Simulation summary

Compound; Symmetry; Theory; Phonon-limited resistivity at 77 K by Ziman's formula [μΩ cm]
TaNbMo; Fmm2; the Boltzmann equation for a metal (r2SCAN, scaled by Ziman's formula, with PBEsol's spin-orbit correction); 1.49